Y₅Ag₃ (P4/mmm) by r2SCAN => electrons per atom (filled shells, Y 4d) 2.1, band centre from the Fermi level (filled shells, Y 4d) -1.37 eV, electrons per atom (filled shells, Ag 4d) 9.7, band centre from the Fermi level (filled shells, Ag 4d) -5.20 eV
LaPS (Pnma) by r2SCAN => electrons per atom (filled shells, La 5d) 1.9, electrons per atom (filled shells, La 4f) 0.2, band centre from the Fermi level (filled shells, La 4f) -1.91 eV, electrons per atom (filled shells, P 3p) 3.5, electrons per atom (filled shells, S 3p) 4.7, band centre from the Fermi level (filled shells, S 3p) -2.55 eV
YScSi₂O₇ (C2) by r2SCAN => electrons per atom (filled shells, Y 4d) 1.1, band centre from the valence band top (filled shells, Y 4d) -2.74 eV, electrons per atom (filled shells, Sc 3d) 1.1, band centre from the valence band top (filled shells, Sc 3d) -2.70 eV, electrons per atom (filled shells, Si 3p) 0.9, band centre from the valence band top (filled shells, Si 3p) -3.97 eV
InSe₃ (P1) by r²SCAN+rVV10 => electrons per atom (filled shells, In 5s) 1.1, band centre from the valence band top (filled shells, In 5s) -6.30 eV, electrons per atom (filled shells, In 5p) 1.6, electrons per atom (filled shells, Se 4p) 4.3, band centre from the valence band top (filled shells, Se 4p) -3.22 eV
RbPaI2Br8 (P-1) by r²SCAN+rVV10 => electrons per atom (filled shells, Rb 4p) 6.0, band centre from the valence band top (filled shells, Rb 4p) -9.85 eV, electrons per atom (filled shells, Pa 6d) 2.6, electrons per atom (filled shells, Pa 5f) 1.6, band centre from the valence band top (filled shells, Pa 5f) -1.57 eV, electrons per atom (filled shells, I 5p) 4.9
Rb₂Al₂Sb₂O₇ (P3̄m1) by r2SCAN => electrons per atom (filled shells, Rb 4p) 6.0, band centre from the valence band top (filled shells, Rb 4p) -8.94 eV, electrons per atom (filled shells, Al 3p) 0.7, band centre from the valence band top (filled shells, Al 3p) -2.99 eV, electrons per atom (filled shells, Sb 5s) 1.4, band centre from the valence band top (filled shells, Sb 5s) -5.60 eV
La₅Mg₄Ag (P4/mmm) by r2SCAN => electrons per atom (filled shells, La 5d) 2.7, band centre from the Fermi level (filled shells, La 5d) -1.17 eV, electrons per atom (filled shells, La 4f) 0.1, band centre from the Fermi level (filled shells, La 4f) -0.73 eV, electrons per atom (filled shells, Ag 4d) 9.7, band centre from the Fermi level (filled shells, Ag 4d) -5.00 eV
YNiPdSn (F-43m) by r2SCAN => electrons per atom (filled shells, Sn 5s) 1.3, band centre from the Fermi level (filled shells, Sn 5s) -8.12 eV, electrons per atom (filled shells, Sn 5p) 3.0, band centre from the Fermi level (filled shells, Sn 5p) -3.22 eV
La₄ZnGa₃ (I4/mmm) by r2SCAN => electrons per atom (filled shells, La 5d) 2.3, band centre from the Fermi level (filled shells, La 5d) -1.77 eV, electrons per atom (filled shells, La 4f) 0.2, band centre from the Fermi level (filled shells, La 4f) -0.90 eV, electrons per atom (filled shells, Zn 3d) 9.9, band centre from the Fermi level (filled shells, Zn 3d) -7.19 eV
YIrAl₄Ge₂ (R3̄m) by r2SCAN => electrons per atom (filled shells, Ge 4s) 1.3, band centre from the Fermi level (filled shells, Ge 4s) -8.81 eV, electrons per atom (filled shells, Ge 4p) 3.2, band centre from the Fermi level (filled shells, Ge 4p) -2.78 eV
Ba₃Si₂B₆O₁₆ (P1̄) by r2SCAN => electrons per atom (filled shells, O 2p) 5.1, band centre from the valence band top (filled shells, O 2p) -3.05 eV
Zr₃NiBi (P2₁/m) by r2SCAN => electrons per atom (filled shells, Bi 6p) 3.7, band centre from the Fermi level (filled shells, Bi 6p) -3.44 eV
La₃Ir₈Sn (R3m) by r2SCAN => electrons per atom (filled shells, Sn 5s) 1.5, band centre from the Fermi level (filled shells, Sn 5s) -7.07 eV, electrons per atom (filled shells, Sn 5p) 2.3, band centre from the Fermi level (filled shells, Sn 5p) -4.03 eV
Hf₂FeNiBi₂ (I4̄2d) by r2SCAN => electrons per atom (filled shells, Hf 5d) 3.1, band centre from the valence band top (filled shells, Hf 5d) -2.13 eV, electrons per atom (filled shells, Fe 3d) 7.2, band centre from the valence band top (filled shells, Fe 3d) -0.90 eV, electrons per atom (filled shells, Ni 3d) 8.9, band centre from the valence band top (filled shells, Ni 3d) -2.25 eV
Sc6AsS4 (Cmcm) by r2SCAN => electrons per atom (filled shells, Sc 3d) 2.0, band centre from the Fermi level (filled shells, Sc 3d) -2.84 eV, electrons per atom (filled shells, As 4s) 1.6, band centre from the Fermi level (filled shells, As 4s) -11.60 eV, electrons per atom (filled shells, As 4p) 4.1, band centre from the Fermi level (filled shells, As 4p) -3.57 eV
TiTa3C2As2 (P3m1) by r2SCAN => electrons per atom (filled shells, As 4s) 1.5, band centre from the Fermi level (filled shells, As 4s) -12.16 eV, electrons per atom (filled shells, As 4p) 3.7, band centre from the Fermi level (filled shells, As 4p) -4.22 eV
C₆H₈ClNO₂ (P1̄) by r²SCAN+rVV10 => electrons per atom (filled shells, C 2p) 2.6, band centre from the valence band top (filled shells, C 2p) -5.39 eV, electrons per atom (filled shells, H 1s) 0.6, band centre from the valence band top (filled shells, H 1s) -6.17 eV, electrons per atom (filled shells, O 2p) 4.7, band centre from the valence band top (filled shells, O 2p) -4.33 eV
Y2PdCu3Ge4 (P-4m2) by r2SCAN => electrons per atom (filled shells, Ge 4s) 1.4, band centre from the Fermi level (filled shells, Ge 4s) -8.99 eV, electrons per atom (filled shells, Ge 4p) 3.1, band centre from the Fermi level (filled shells, Ge 4p) -3.50 eV
Sc8NSe4S3 (R-3m) by r2SCAN => electrons per atom (filled shells, S 3p) 4.7, band centre from the Fermi level (filled shells, S 3p) -5.81 eV
NiPt₂Ag (R3̄m) by r2SCAN => electrons per atom (filled shells, Ni 3d) 8.7, band centre from the Fermi level (filled shells, Ni 3d) -2.45 eV, electrons per atom (filled shells, Pt 5d) 9.0, band centre from the Fermi level (filled shells, Pt 5d) -3.45 eV, electrons per atom (filled shells, Ag 4d) 9.8, band centre from the Fermi level (filled shells, Ag 4d) -4.79 eV
tantalum(IV) chloride (C2/m) by r²SCAN+rVV10 => electrons per atom (filled shells, Ta 5d) 3.5, electrons per atom (filled shells, Cl 3p) 5.3, band centre from the valence band top (filled shells, Cl 3p) -3.40 eV
Cs₃PdCl₆ (P2₁/c) by r²SCAN+rVV10 => electrons per atom (filled shells, Cs 5p) 6.0, band centre from the valence band top (filled shells, Cs 5p) -7.33 eV, electrons per atom (filled shells, Pd 4d) 8.4, band centre from the valence band top (filled shells, Pd 4d) -3.29 eV, electrons per atom (filled shells, Cl 3p) 5.6, band centre from the valence band top (filled shells, Cl 3p) -2.30 eV
LaTiGe3 (P63/mmc) by r2SCAN => electrons per atom (filled shells, Ge 4s) 1.4, band centre from the Fermi level (filled shells, Ge 4s) -8.75 eV, electrons per atom (filled shells, Ge 4p) 2.8, band centre from the Fermi level (filled shells, Ge 4p) -2.95 eV
Li₂ZrWN₄ (Pmn2₁) by r2SCAN => electrons per atom (filled shells, Zr 4d) 2.1, band centre from the valence band top (filled shells, Zr 4d) -2.93 eV, electrons per atom (filled shells, W 5d) 3.5, band centre from the valence band top (filled shells, W 5d) -3.82 eV, electrons per atom (filled shells, N 2p) 4.2, band centre from the valence band top (filled shells, N 2p) -2.40 eV